compound	symmetry	system	theory	remark	result	measured
In3AlAsSb3	Pm	-	MACE-MPA-0 (machine-learned potential)	-	softest optical mode frequency at q = 0 (negative if unstable) 34.77 cm^-1	-
As2TeSe2	R-3m	-	HSE06 with spin–orbit coupling	-	intrinsic conductivity per unit relaxation time (σ/τ) at T = 300 K 0.00021 ×10¹⁸ per Ω m s; intrinsic conductivity per unit relaxation time (σ/τ) at T = 600 K 0.087 ×10¹⁸ per Ω m s; intrinsic conductivity per unit relaxation time (σ/τ) at T = 900 K 0.83 ×10¹⁸ per Ω m s	-
C12H24Ca2CoN6O24	No. 2	-	r2SCAN+U+rVV10	-	energy above hull (E_hull) 239 meV per atom; calculated density 1.98 g/cm^3	-
AgScHfS4	No. 74	-	r2SCAN	-	rms displacement of Hf along the a axis at 298 K 0.088 Å; rms vibrational amplitude of Hf in the b direction at 298 K 0.106 Å; √⟨u_c²⟩ of Hf at 298 K 0.093 Å; rms displacement of S along the a axis at 298 K 0.093 Å; rms vibrational amplitude of S in the b direction at 298 K 0.097 Å; √⟨u_c²⟩ of S at 298 K 0.093 Å	-
PaOBrCl	No. 160	-	r2SCAN+rVV10	-	Re(ε) at 633 nm 3.4; dielectric loss factor ε″ at 633 nm wavelength 0.01	-
YIr2Ge2	I4/mmm	-	r2SCAN	-	Y 4d partial density of states at the Fermi level per eV per Y atom 0.52; Ir 5d partial density of states at the Fermi level per eV per Ir atom 0.31; Ge 4s partial density of states at the Fermi level per eV per Ge atom 0.023; Ge 4p partial density of states at the Fermi level per eV per Ge atom 0.17	-
Sr2CuO3 (distrontium cuprate)	No. 71	-	r2SCAN	-	shear modulus μ 60.7 GPa; modulus of elasticity 153 GPa; Poisson ratio (ν) 0.26; calculated density 5.48 g/cm^3; bulk modulus (K) 106 GPa; A^U 0.28	-
Rb3Sr3IO8	No. 166	-	r2SCAN with spin–orbit coupling	-	valence-band spin-splitting energy 0.00 meV; coefficient α of the SOC-induced valence-band spin splitting 0.00 eV Å; SOC-induced conduction-band spin splitting 0.00 meV; SOC-induced spin-splitting parameter α (conduction band) 0.00 eV Å	-
Zr2Fe3Ga4	No. 69	-	r2SCAN	-	electronic density of states at the Fermi level N(EF) 0.34 per eV per atom	-
zinc-blende aluminum arsenide	-	Te-on-As substitution next to an O-on-As substitution (TeAs–OAs)	HSE06	the host may rearrange around O_As–Te_As(0); shallow levels aren't counted	lowest stable charge state 0 e	-
LaScO3–LaInO3 heterointerface, strained to LaScO3 (001)	-	-	a dielectric-dependent hybrid with spin–orbit coupling	-	valence band discontinuity ΔEv (positive if higher in the first layer) -0.193 eV; calculated bandgap of the first layer 6.168 eV; calculated bandgap of the second layer 4.882 eV	-
Pd2B	No. 58	temp. 600 K	r2SCAN	metallic, and in good metals electrons carry most of the heat; by r2SCAN, their part is 65 W/(m K) at 300 K; the lattice part leaves out scattering by electrons, so may be too high	κ_lat 2.2 W m⁻¹ K⁻¹; isotopically pure lattice thermal conductivity 2.2 W m⁻¹ K⁻¹; polycrystalline lattice thermal conductivity (100 nm grain size) 1.9 W m⁻¹ K⁻¹; thermal diffusivity of the lattice 0.69 mm²/s; isochoric heat capacity per unit volume 3.11 MJ/(m³ K); heat-capacity-weighted phonon–phonon linewidth in per cent of frequency 7.3	-
CaIrSi3	I4mm	-	r2SCAN	-	ωp 4.39 eV; √⟨v_F²⟩ 5.90 ×10⁵ m/s; ρλ 15.8 ×10⁻¹⁶ Ω m²; lowest Drude plasma frequency 4.14 eV; maximum plasma frequency 4.86 eV; product of resistivity and electron mean free path along the most favourable axis 13.1 ×10⁻¹⁶ Ω m²	-
CsCd4P3	No. 123	-	r2SCAN+rVV10	-	cell volume per atom 25.6 Å³/atom	-
SrPdCu4	No. 216	-	r2SCAN	-	unscreened Drude plasma energy 4.51 eV; energy of the lowest plasmon mode 9.61 eV; interband threshold energy Eib 0.42 eV; plasmonic figure of merit −ε′/ε″ at 633 nm 0.68; solar absorptance αs (opaque) 35 %; VLT (10 nm film) 32 %	-
BaAsSe2	No. 5	-	r2SCAN+rVV10	-	hydrostatic pressure coefficient of the energy gap -60.7 meV/GPa; calculated dE_g/d ln V 1.92 eV; calculated hydrostatic deformation potential of the lowest direct gap (dE/d ln V) 1.55 eV; bulk modulus (K) 31.6 GPa	-
Sc2PdCuAl4	Amm2	on the lattice of Y2PdCuAl4	r2SCAN	-	bulk resistivity at room temperature 30.1 uOhm cm	-
SrGa2Al4	No. 65	-	r2SCAN	-	σ_abs/V for a small spherical nanoparticle in water at λ = 400–700 nm 8.7 μm²/μm³; σ_abs/V for a small spherical nanoparticle in water at λ = 700–1350 nm 3.5 μm²/μm³	-
BaCaBeSb2	No. 36	biaxially strained by -0.8% in the (100) plane	r2SCAN	-	softest optical mode frequency at q = 0 (negative if unstable) 54.62 cm^-1	-
LiEu2(CN2)Br3	No. 227	-	r2SCAN	-	volume dependence of the magnetic moment, ∂ln m/∂ln V 0.01; bulk modulus (K) 42.3 GPa	-
Sn4HgSeTe4	I4mm	+4.5% shear strain between [110] and [001]	SevenNet-l3i5 (machine-learned potential)	-	strain energy Es 0.051 meV per atom; shear component of the stress tensor 0.326 GPa	-
SeO2 (selenium dioxide)	No. 1	-	RPA@r2SCAN	doubtful: it includes the strain energy of another functional's geometry	enthalpy of formation -0.70 eV per atom	SeO2 (P42/mbc): formation enthalpy = -225.35 kJ/mol (298 K)
SrYAgSe3	No. 63	-	PET-OMAD-S (machine-learned potential)	-	softest optical mode frequency at q = 0 (negative if unstable) 40.39 cm^-1	-
scheelite lutetium orthovanadate	-	vacancy on the Lu sublattice (v_Lu)	r2SCAN with HSE06 band edges	further charges may be stable	(+2/+1) defect level below the bottom of the conduction band 3.12 eV; (+1/-1) defect level above the top of the valence band 1.39 eV; (+1/-1) defect level below the bottom of the conduction band 2.79 eV	-
WMnFeGa	No. 111	-	N12	-	enthalpy of formation -0.22 eV per atom	-
ZrNiGe	No. 62	-	PBEsol	-	cell volume per atom 15.2 Å³/atom	-
KCuUS4	No. 2	-	r2SCAN	-	calculated lowest direct bandgap 0.64 eV; calculated band gap including spin-orbit coupling 0.44 eV	-
SrInAlTe4	No. 125	conduction electrons	r2SCAN with spin–orbit coupling	The undoped crystal's own electrons and holes change the coefficient by 10 μV/K or more up to 10¹⁸ per cm³ at 900 K, and the second set's often at heavier doping and lower temperature too. Those values hang on the gap, and on giving electrons and holes the same relaxation time. r2SCAN usually makes a gap too narrow. HSE06 gives these bands a gap of 1.27 eV	(PF/τ)_max (300 K, abs(S) ≥ 100 μV/K) 2.4 ×10¹⁰ W/(m K² s); (PF/τ)_max (600 K, abs(S) ≥ 100 μV/K) 11 ×10¹⁰ W/(m K² s); (PF/τ)_max (900 K, abs(S) ≥ 100 μV/K) 30 ×10¹⁰ W/(m K² s)	-
Zr6Ti4ZnAg	No. 139	-	PBEsol	-	softest optical mode frequency at q = 0 (negative if unstable) 76.80 cm^-1	-
eta-MgZn2	-	-	r2SCAN	-	interband contribution to ε2 at 0.5 eV 63; interband contribution to ε2 at 0.75 eV 68; interband contribution to ε2 at 1 eV 94; interband contribution to ε2 at 1.25 eV 70; interband contribution to ε2 at 1.5 eV 57; interband contribution to ε2 at 2 eV 38	-
ScSn2Bi3	No. 129	-	r2SCAN+rVV10	-	net magnetic moment μ 0.00 Bohr magnetons per atom	-
BiMn2O2(AsO4)	Pnma	-	r2SCAN+U	-	principal component of the electric field gradient at the bismuth site -44.2 ×10²¹ V/m²; Bi-site field-gradient asymmetry parameter 0.41; magnitude of the Bi quadrupole coupling constant 451 MHz; maximum bismuth nuclear quadrupole resonance (NQR) frequency 74.1 MHz; principal component of the electric field gradient at the arsenic site -1.32 ×10²¹ V/m²; As-site field-gradient asymmetry parameter 0.66	-